First-principles data

compound & space group & system & method & remark & result & measured \\
\hline
Al$_4$Cu$_3$Rh & #123 & - & SOGGA & - & lowest q = 0 optical phonon frequency ν$_{opt}$ (minus sign if imaginary) 96.69 cm⁻¹ & - \\
CdLiRbF$_6$ & #149 & - & HSE06 & - & lowest q = 0 optical phonon frequency ν$_{opt}$ (minus sign if imaginary) -344.8 cm⁻¹ & - \\
ordered ZnS$_{0.2}$Te$_{0.8}$ & #160 & +2.25% shear strain between [11-20] and [0001] & PET-MAD-S 1.6 (machine-learned potential) & - & lowest q = 0 optical phonon frequency ν$_{opt}$ (minus sign if imaginary) 32.24 cm⁻¹ & - \\
ordered Zn$_{0.5}$Hg$_{0.5}$Se$_{0.25}$S$_{0.75}$ & #1 & - & HSE06 & - & lowest q = 0 optical phonon frequency ν$_{opt}$ (minus sign if imaginary) 26.66 cm⁻¹ & - \\
Ga$_2$ZnSTe$_2$Se & #1 & +0.8% biaxial strain in the (100) plane & r2SCAN & - & lowest q = 0 optical phonon frequency ν$_{opt}$ (minus sign if imaginary) 67.11 cm⁻¹; one-third of the trace of the high-frequency dielectric tensor 7.551; n$_∞$ (orientational average) 2.748 & - \\
SnAu & #187 & - & N12 & - & lowest q = 0 optical phonon frequency ν$_{opt}$ (minus sign if imaginary) 89.94 cm⁻¹ & - \\
PdCo$_4$Fe & #10 & - & PET-OMat-S (machine-learned potential) & - & lowest q = 0 optical phonon frequency ν$_{opt}$ (minus sign if imaginary) 100.5 cm⁻¹ & - \\
ZrCdRb$_2$O$_4$ & #82 & on the lattice of K2CdZrO4 & r2SCAN & - & lowest q = 0 optical phonon frequency ν$_{opt}$ (minus sign if imaginary) 77.91 cm⁻¹ & - \\
β-SrCN$_2$ & - & at 8 GPa & PBEsol & - & lowest q = 0 optical phonon frequency ν$_{opt}$ (minus sign if imaginary) 254.7 cm⁻¹ & - \\
KHBr$_2$ & #140 & - & PBEsol & - & lowest q = 0 optical phonon frequency ν$_{opt}$ (minus sign if imaginary) 37.42 cm⁻¹; one-third of the trace of the high-frequency dielectric tensor 2.991; n$_∞$ (orientational average) 1.730; extraordinary minus ordinary refractive index -0.205 & - \\
ordered In$_{0.25}$Ga$_{0.5}$Al$_{0.25}$Sb & #160 & - & PBEsol & - & lowest q = 0 optical phonon frequency ν$_{opt}$ (minus sign if imaginary) 30.53 cm⁻¹ & - \\
Ag$_4$AuCu & #12 & - & HISS & - & lowest q = 0 optical phonon frequency ν$_{opt}$ (minus sign if imaginary) 57.88 cm⁻¹ & - \\
BaPdAlGa & R3m & - & PBEsol & - & lowest q = 0 optical phonon frequency ν$_{opt}$ (minus sign if imaginary) 68.05 cm⁻¹ & - \\
MnCo2Sn & Fm-3m & -1.5% biaxial strain in the (001) plane & r2SCAN & - & lowest q = 0 optical phonon frequency ν$_{opt}$ (minus sign if imaginary) 203.2 cm⁻¹ & - \\
CoGeN$_2$ & #194 & - & MACE-MPA-0 (machine-learned potential) & doubtful: it relaxed to a cell whose proportions differ from the given one's by over 8% & lowest q = 0 optical phonon frequency ν$_{opt}$ (minus sign if imaginary) 26.67 cm⁻¹ & - \\
pyrite-type SnO2 & Pa-3 & +1% uniaxial strain along [111], other dimensions held & PBEsol & - & lowest q = 0 optical phonon frequency ν$_{opt}$ (minus sign if imaginary) 95.57 cm⁻¹ & - \\
In5PAs4 & Imm2 & - & r2SCAN & - & lowest q = 0 optical phonon frequency ν$_{opt}$ (minus sign if imaginary) 46.67 cm⁻¹; Tr(κ$_L$)/3 at 300 K 24.42 W/mK; Tr(κ$_L$)/3 at 300 K with zero isotopic mass variance 24.46 W/mK & InAs0.8P0.2 (alloy, F-43m): thermal conductivity 0.15 W/(cm K) (polycrystal, 300 K, melt-grown) \\
NiCr$_2$ & #69 & - & r2SCAN & - & lowest q = 0 optical phonon frequency ν$_{opt}$ (minus sign if imaginary) 93.89 cm⁻¹ & - \\
ZrCaF$_6$ & #148 & - & r2SCAN & - & lowest q = 0 optical phonon frequency ν$_{opt}$ (minus sign if imaginary) 19.80 cm⁻¹; one-third of the trace of the high-frequency dielectric tensor 1.899; n$_∞$ (orientational average) 1.378; extraordinary minus ordinary refractive index 0.000 & - \\
PbSr$_6$O$_8$ & #225 & - & MACE-MPA-0 (machine-learned potential) & - & lowest q = 0 optical phonon frequency ν$_{opt}$ (minus sign if imaginary) 68.73 cm⁻¹ & - \\
ZrSiP2 & Pm & - & PBEsol & - & lowest q = 0 optical phonon frequency ν$_{opt}$ (minus sign if imaginary) 138.0 cm⁻¹ & - \\
ordered TiIn$_{0.2}$Al$_{0.8}$ & #123 & - & PET-MAD-S 1.6 (machine-learned potential) & - & lowest q = 0 optical phonon frequency ν$_{opt}$ (minus sign if imaginary) 67.36 cm⁻¹ & - \\
ordered Sn$_{0.375}$Si$_{0.125}$Ge$_{0.5}$ & #8 & - & PET-OMat-S (machine-learned potential) & - & lowest q = 0 optical phonon frequency ν$_{opt}$ (minus sign if imaginary) 33.91 cm⁻¹ & - \\
ordered Cd$_{0.5}$Hg$_{0.5}$Se$_{0.25}$Te$_{0.75}$ & #42 & - & PET-OMAD-S (machine-learned potential) & - & lowest q = 0 optical phonon frequency ν$_{opt}$ (minus sign if imaginary) 18.95 cm⁻¹ & - \\
InYOSe$_2$ & #129 & - & PBEsol & - & lowest q = 0 optical phonon frequency ν$_{opt}$ (minus sign if imaginary) 25.22 cm⁻¹ & - \\
BeLiAs & #187 & - & PET-MAD-S 1.6 (machine-learned potential) & - & lowest q = 0 optical phonon frequency ν$_{opt}$ (minus sign if imaginary) -301.6 cm⁻¹ & - \\
B2 CoAl & Pm-3m & +2.4% shear strain between [110] and [001] & r2SCAN & - & lowest q = 0 optical phonon frequency ν$_{opt}$ (minus sign if imaginary) 331.1 cm⁻¹ & - \\
NbPt2S6 & C2/m & - & rVV10 & - & lowest q = 0 optical phonon frequency ν$_{opt}$ (minus sign if imaginary) -99.95 cm⁻¹ & - \\
RuPdF$_6$ & #148 & - & SevenNet-0 (machine-learned potential) & - & lowest q = 0 optical phonon frequency ν$_{opt}$ (minus sign if imaginary) 109.8 cm⁻¹ & - \\
LaTaO4 & Cmc21 & +1.5% biaxial strain in the (100) plane & PBEsol & - & lowest q = 0 optical phonon frequency ν$_{opt}$ (minus sign if imaginary) 64.67 cm⁻¹ & - \\
Rb$_2$Cs$_2$OAt$_2$ & #139 & - & SG4 & - & lowest q = 0 optical phonon frequency ν$_{opt}$ (minus sign if imaginary) 27.41 cm⁻¹ & - \\
Lu$_2$YLaO$_6$ & #123 & - & MACE-MPA-0 (machine-learned potential) & - & lowest q = 0 optical phonon frequency ν$_{opt}$ (minus sign if imaginary) -224.7 cm⁻¹ & - \\